Calculated properties

r²SCAN gives Hf2CoSb in P21/m a sizes of spin moments (with spin-orbit coupling, Co) of 0.88 μB.
r²SCAN predicts that Gd2S3-type yttrium(III) oxide (300 K) has a median free path (heat carriers) of 5.8 nm, a median speed (heat carriers) of 3.1 km/s and a median lifetime (heat carriers) of 2.0 ps.
r2SCAN with HSE06 band edges predicts that a magnesium vacancy in magnesia (remark: further charges may be stable) has an emission width at 300 K (electron capture at charge -1) of 0.73 eV.
Ziman's formula (on r2SCAN's electron-phonon coupling, with PBEsol's spin-orbit correction) predicts that La2Ga2Te in R-3m (spin-orbit: if heavy) has a rise of the phonon-limited resistivity with temperature at 300 K in r2SCAN, with any correction for spin-orbit coupling of 0.352 % per K.
r²SCAN predicts that GaZnIrRu in F4̄3m has a formation energy of -0.27 eV/atom.
r²SCAN gives ordered ZrSiTe₀.₅S₀.₅ in P4mm a nearest neighbours (Si–Si) of 2.54 Å, a nearest neighbours (Zr–S) of 2.68 Å, a nearest neighbours (Zr–Si) of 2.79 Å and a nearest neighbours (Zr–Te) of 2.92 Å.
r²SCAN gives Y2RuIr in P4/mmm a bulk modulus of 131 GPa.
Boltzmann equation in r2SCAN+U predicts that CdCu₂O₄ in I4₁/a has a ratio of the best direction's lattice thermal conductivity to the worst's at 300 K by the Boltzmann equation in r2SCAN+U of 1.26, a lattice thermal conductivity in its worst direction at 300 K by the Boltzmann equation in r2SCAN+U of 8.50 W/(m K), a mean width of the phonons, as a share of their frequency, in r2SCAN+U at 300 K of 1.5 % and a mean lattice thermal conductivity at 300 K by the Boltzmann equation in r2SCAN+U of 9.24 W/(m K).
r²SCAN predicts that ZnPt₄Ba₂Sb₃ in P4̄m2 has a nearest neighbours (Pt–Sb) of 2.66 Å, a nearest neighbours (Pt–Zn) of 2.66 Å and a nearest neighbours (Ba–Zn) of 3.51 Å.
r²SCAN gives Zn₂Pt₃Nb in P4/mmm a lattice constant a of 2.848 Å, a lattice constant c of 10.98 Å, a density of 15.09 g/cm³, a mean distance to the nearest neighbour of 2.695 Å and a mean distance from Nb to its 12 nearest neighbours of 2.826 Å.
r2SCAN+rVV10 with HSE06 band edges gives cubic Cs₂PtCl₆ (111)/orthorhombic Pb₃O₄ (110) a valence offset (film less substrate) of -1.81 eV and a conduction offset (film less substrate) of -0.398 eV.
r2SCAN+rVV10 predicts that RbCeSe2 in R-3m has an electron mass (in the ab plane) of 11 m_e.
r2SCAN+rVV10 predicts that an orthorhombic HfSi (110)/cubic MnSe (100) stack has a shortest distance across of 2.44 Å and an interface dipole of 0.31 eV.
r2SCAN+rVV10 gives Bi₃TiLa in Pbcm a states at Fermi level with spin-orbit coupling of 0.49 per eV per atom.
r²SCAN predicts that CsRbPtF6 in P-31c has a distance to the next valence band of 0.00 eV.
r²SCAN predicts that CaK₃HP₂O₈(111̄) surface in C2/m (terminated by half a plane of K over O) has a filled surface states above valence top of 0.23 eV and a tensile surface stress averaged over directions of 0.2 N/m.
r²SCAN gives ordered inverse spinel magnesium gallate in P4₁22 (300 K) a cubic forces at classical thermal displacements percent of harmonic of 15, a four phonon percent of heat carrying phonons scattering of 2 and a tunnelling percent of conductivity of 2.
r²SCAN predicts that ZnCuSe₂ in R3m has a contrast of the reflectance between polarisations at 633 nm of 11 points, a mean ε2 of the transitions between bands from 800 to 2500 nm of 14.9, a mean absorption of a small sphere in water from 700 to 1350 nm of 31.1 μm² per μm³ and a mean absorption of a small sphere in water from 400 to 700 nm of 8.9 μm² per μm³.
HSE06 predicts that a neutral hydrogen interstitial in ordered BaSe₀.₂₅Te₀.₇₅ in Cmmm (periodic cell with 32 atoms) has a computed widest gap near the Fermi level of 1.520 eV and a computed gap between filled and empty levels of 0.000 eV.
r2SCAN with the coupling to phonons gives La₅AsS₄ in I4/mmm a Sommerfeld coefficient γ in r2SCAN of 14.89 mJ/(mol K²).
r2SCAN+rVV10 gives C12H8O4 in P-1 a bulk over shear modulus of 2.23, a longitudinal sound speed of 5.06 km/s, a transverse sound speed of 2.68 km/s, a mean sound speed of 2.99 km/s, a Debye temperature of 428 K and a minimum lattice thermal conductivity of 1.3 W/(m K).
r2SCAN with spin–orbit coupling predicts that mobile holes (h⁺) in double perovskite CaBa₂TeO₆ has a Seebeck coefficient at 900 K (doping 1e+18 per cm³) of 855 μV/K, a Seebeck coefficient at 900 K (doping 1e+19 per cm³) of 656 μV/K, a Seebeck coefficient at 900 K (doping 1e+20 per cm³) of 458 μV/K and a Seebeck coefficient at 900 K (doping 1e+21 per cm³) of 260 μV/K.
r2SCAN with HSE06 band edges predicts that copper on the lithium site in β-trilithium phosphate in Pmn2₁ (2a site at (0, 0.16, 0)) (remark: further charges may be stable) has a unpaired electrons (charge +2) of 2, a unpaired electrons (charge +1) of 1, a unpaired electrons (charge 0) of 0.00 and a unpaired electrons (charge -2) of 0.00.
r²SCAN predicts that Ga₃PdSr₂Ge₄ in P4̄m2 has a width of hyperbolic range of 0.10 eV and a mean interband ε2 from 800 to 2500 nm of 37.
r2SCAN+rVV10 shifted to the HSE06 gap gives C6H12O12·2H2O in P-1 a refractive index at 589 nm (at 37° from c) of 1.57, a refractive index at 589 nm (at 35° from a) of 1.59 and a refractive index at 589 nm (at 42° from b) of 1.61.
r²SCAN predicts that Pb₂CuB₂O₆ in P2₁/c has a bulk modulus of 60 GPa.
HSE06 predicts that Li3Ba2NbN4 in C2/c has a computed least direct gap of 3.59 eV.
r2SCAN+rVV10 with independent particles and HSE06's gap predicts that bismuth telluride iodide in P3m1 (geometry from r2SCAN plus rVV10 nonlocal correlation) has an electronic permittivity of 11.3. In experiments on it, the electronic permittivity is 19 (in the basal plane).
PBE+D3 predicts that MnWO4 in P2/c (remark: D3 may have made this false) has a highest phonon at Γ with LO-TO splitting of 791 cm⁻¹.
r2SCAN+rVV10 predicts that amorphous Si62Al22Ca16 oxide (remark: a learned potential made the glass) has an electronic dielectric constant of 2.44 and a static dielectric constant of 6.18.
r2SCAN+rVV10 gives Fe3Ni3Sb4 in P-1 a formation energy of 0.00 eV/atom.
r²SCAN gives Cu₃Ba₂O₄Cl₂(001) surface in I4/mmm (terminated by half a plane of Cl over Ba) an outer atoms move out from slab middle (Cl) of -0.36 Å.